formula, symmetry, method, "sizes of spin moments (with spin-orbit coupling, V) [μB]"
VIr6Al5, Immm, r²SCAN, 1.77